Simulation summary

compound & space group & system & method & result \\
\hline
SrB12H12 & P31c & electrons & HSE06 + spin-orbit coupling & Seebeck coefficient (1e+18 cm⁻³ doping, 900 K) -811 μV K⁻¹; Seebeck coefficient (1e+19 cm⁻³ doping, 900 K) -613 μV K⁻¹; Seebeck coefficient (1e+20 cm⁻³ doping, 900 K) -416 μV K⁻¹; Seebeck coefficient (1e+21 cm⁻³ doping, 900 K) -228 μV K⁻¹ \\
CoPt7 & I4/mmm, No. 139 & biaxially strained by -0.8% in the (001) plane & PBEsol & calculated band gap Eg 0.0 eV \\
La3CuO6 & P2/m, No. 10 & - & r2SCAN & relative change in cell parameter a (%) for a relative volume change of 1% 0.28; axial strain εb (%) at a volume strain of 1% 0.27; percent change in lattice parameter c per 1% change in volume 0.40 \\
GdBi3O4Br4 & P4mm, No. 99 & - & r2SCAN+rVV10 shifted to the HSE06 gap & n(E ⊥ c) at 589 nm 2.52; refractive index along the c axis at 589 nm 2.33 \\
LaMg3Ni & P21/m & - & r2SCAN & worst-axis ρ0λ 30.9 ×10⁻¹⁶ Ω m² \\
CuPt2ScO6 & P-1, No. 2 & - & r2SCAN & formation energy from the elements -1.5 eV atom⁻¹ \\
Ni3S4 & Fd-3m, No. 227 & - & r2SCAN & spin-wave bandwidth 360 meV \\
MgPt7Sb2 & I4/mmm, No. 139 & - & r2SCAN & bulk modulus B 182 GPa \\
SrCaFe(PO4)2 & P-1, No. 2 & - & r2SCAN+U & density of states effective mass for electrons 7.9 m₀; 300 K effective density of conduction-band states NC 5.6e+20 cm^-3; energy offset of the next same-spin conduction band 0.00 eV; mdh* 23 m₀; effective density of states in the valence band at room temperature 2.7e+21 cm^-3; splitting between the top valence band and the next same-spin band 0.35 eV \\
K2MnRh2S6 & C2/m & - & HSE06 & calculated band gap Eg 1.6 eV \\
NiCo3O8 & Cmc21 & - & r2SCAN+U shifted to the HSE06 gap & n (E ∥ a, λ = 589 nm) 4.08; n (E ∥ b, λ = 589 nm) 3.89; refractive index along the c axis at 589 nm 4.49 \\
AgCu2PS4 (101) surface & I-42m, No. 121 & terminated by half a layer of Ag, with S beneath & r2SCAN & azimuthally averaged tensile surface stress -0.6 N/m \\